DFT results

| formula | space group | method | cell volume V (2 atoms) [Å³] | volume per atom [Å³] |
|---|---|---|---|---|
| SiC | P6̄m2 | PBEsol | 17.90 | 8.952 |